Calculated properties

vacancy-ordered double perovskite Cs2PdBr6 [Fm-3m] was studied in HSE06+D3, where its magnetic moment equals 0.00 μB/formula unit.
YGeTe3 [R-3, no. 148] was studied in r2SCAN+rVV10, where its net magnetic moment per f.u. equals 0.00 μB.